[r2SCAN+rVV10] cubic La3Sn [Pm-3m, no. 221] (remark: the magnetic order is undecided): largest atomic moment = 0.13 μB, magnetisation = 0.06 T, size of the spin polarisation at Fermi level = 8 %, lead of parallel spins over the best other order = 1 meV per magnetic atom